CeTh3O8 [I-43m] was studied in r²SCAN, where its unit cell volume equals 1378 Å³ and its number of formula units Z equals 8.